DFT results

monoclinic FeAl<sub>2</sub>I<sub>8</sub> in C2/m, #12 was studied in r²SCAN+U+rVV10, where its Néel temperature equals 2.5 K, its MFA critical temperature T<sub>c</sub> equals 3.6 K, its Weiss temperature θ<sub>W</sub> equals -3.9 K, its spin-wave bandwidth equals 0.48 meV, its maximum spin wave speed c<sub>max</sub> equals 0.43 km/s and its slowest magnon speed equals 0.22 km/s.